DFT results

Formula	Symmetry	Theory	Frequency of the most intense IR-active phonon [1/cm]	Intensity of the strongest IR band [km/mol]	IR intensity summed over all modes [km/mol]	Highest LO frequency of the IR-active modes [1/cm]
CaLa2SnO6	R-3	DFT (r2SCAN)	344	4034	8263	647
Hg3BeTe4	I-42m	r²SCAN+rVV10 and r²SCAN	408	606	1618	428
Ba2CuO2Cl	R-3m	DFT (r2SCAN)	299	908	1875	683
InTaO4	Pnc2	DFT (r2SCAN)	520	1305	6802	786
Pb2(CO3)Br2	P4/mbm	DFT (r2SCAN)	1500	2871	5983	1564
ZnFeSnF6	C2	r²SCAN+U and HSE06	274	507	2821	499
NiMnCr2O6	R3	r²SCAN+U and HSE06	535	3918	7476	703
Ba3Zn5In2O11	F-43m	DFT (r2SCAN)	346	4323	12012	596
WMo2Se4S2	P3m1	r²SCAN+rVV10 and r²SCAN	291	130	200	425
AgIn4AlTe8	P-42m	r²SCAN+rVV10 and r²SCAN	312	428	2170	317
HfMo2O8	P-3m1	r²SCAN+rVV10 and r²SCAN	769	9378	13665	1018
OsTe2	Pnnm	DFT (r2SCAN)	208	255	923	237
BaNb2Xe5F22	Fmmm	DFT (r2SCAN)	621	1252	7995	670
NdMnPO	P4/nmm	r²SCAN and HSE06	360	1203	2821	556
Ba2VO(PO4)2	C2/c	r²SCAN+U and HSE06	933	2221	9891	1142
ilmenite-type MnGeO3	R-3	PBEsol+U	453	1472	3522	677